First-principles data

Pt$_{4}$NbSe$_{8}$Te$_{2}$ (P3m1), under 1 GPa by PBEsol+DMFT -> largest lasting moment of a d shell in the paramagnet 0.301 μB, largest instantaneous moment of a d shell 1.769 μB, mass enhancement of the quasiparticles 1.115
Cu$_{5}$Co$_{4}$ (I4/mmm), keeping the Co$_{4}$Pt$_{5}$ lattice by PBEsol+DMFT -> largest lasting moment of a d shell in the paramagnet 1.672 μB, largest instantaneous moment of a d shell 1.882 μB
AgNiPd$_{6}$ (P4/mmm), uniaxial ε_[001] = +1%, ε$_{⊥}$ = 0 by PBEsol+DMFT -> largest lasting moment of a d shell in the paramagnet 0.866 μB, largest instantaneous moment of a d shell 1.049 μB